[DFT-r2SCAN] Cs₄CaPb₃F₁₂ in Im-3m, cubic: nearest-neighbour Ca–F distance = 2.27 Å, nearest-neighbour Pb–F distance = 2.38 Å, nearest-neighbour Cs–F distance = 3.36 Å
[r²SCAN+rVV10] BaYCuTe₃ in P2₁/m, monoclinic: energy above the ground-state hull = 27 meV atom⁻¹, crystal binding energy relative to isolated atoms = 4.49 eV per atom, theoretical density = 5.76 g cm⁻³, ΔEf with SOC = -1.446 eV per atom
[GFN1-xTB (tight binding)] SnSi₃Ge₄ in P3m1, trigonal, P = 1.5 GPa: lowest zone-center optical phonon frequency (negative if imaginary) = 33.70 1/cm
[DFT-PBEsol] Mn₃Ag₄In in I4/mmm, tetragonal (remark: not the ground state): theoretical density = 9.022 g cm⁻³, nearest-neighbor distance averaged over all atoms = 2.782 Å, a-axis length = 4.099 Å, length of lattice vector c = 15.58 Å, mean Ag-site bond distance (CN = 12) = 2.851 Å
[r²SCAN+rVV10 shifted to the HSE06 gap] K₂Cr₂SiSe₆ in C2/m, monoclinic: n(589 nm, E ⊥ ab) = 2.62, principal refractive index at 589 nm (17° from a) = 3.29, n (λ = 589 nm, E at 17° to b) = 3.34
[DFT-r2SCAN] Ba₂Cu₂GaF₁₂ in P-1, triclinic: √⟨u²⟩ per Cartesian component for Ba at 0 K = 0.040 Å, √⟨u²⟩ per Cartesian component for Cu at 0 K = 0.040 Å, √⟨u²⟩ per Cartesian component for Ga at 0 K = 0.038 Å, √⟨u²⟩ per Cartesian component for F at 0 K = 0.064 Å
[r²SCAN and r²SCAN+rVV10] Bi2OSe2 in Cmc21 (remark: signs depend on the cell's orientation): optical-phonon contribution to the Pockels tensor element r33 = -7.03 pm/V, optical-phonon contribution to the Pockels tensor element r51 = 6.83 pm/V, optical-phonon contribution to the Pockels tensor element r23 = 3.52 pm/V, optical-phonon contribution to the Pockels tensor element r42 = 3.41 pm/V, optical-phonon contribution to the Pockels tensor element r13 = -0.97 pm/V
[r²SCAN+rVV10] WMoSe3S in P3m1: mean atomic volume = 20.0 Å³ per atom
[r²SCAN+SOC] PrAsS in Pnma, orthorhombic, negative charge carriers (e⁻) (remark: The undoped crystal's own electrons and holes change the coefficient by 10 μV/K or more up to 10¹⁸ per cm³ at 300 K, up to 10¹⁹ at 600 K and up to 10²⁰ at 900 K, and the second set's often at heavier doping and lower temperature too. Those values hang on the gap, and on giving electrons and holes the same relaxation time. r2SCAN usually makes a gap too narrow. In the DFT code and without spin-orbit coupling, HSE06 gives these bands a gap of 0.05 eV): thermopower at 900 K for a doping level of 1e+18 cm⁻³ = -69 uV/K, thermopower at 900 K for a doping level of 1e+19 cm⁻³ = -97 uV/K, thermopower at 900 K for a doping level of 1e+20 cm⁻³ = -146 uV/K, thermopower at 900 K for a doping level of 1e+21 cm⁻³ = -56 uV/K
[HSE06+BSE] phosphorus(III) fluoride (PF₃) in P6₃, hexagonal, P = 1 GPa: binding energy Eb of the lowest-energy direct exciton = 2.428 eV, lowest optically allowed excitonic transition energy = 5.085 eV, real part of the complex refractive index at 589 nm with excitonic effects = 1.590
[DFT-r2SCAN] ScHfN₂ in R-3m, rhombohedral: a-axis length = 3.189 Å, length of lattice vector c = 15.63 Å
[DFT-r2SCAN] Ba₂NiPd₃Sb₄ in P-4m2, tetragonal: worst-axis ρ0λ = 76.6 ×10⁻¹⁶ Ω m²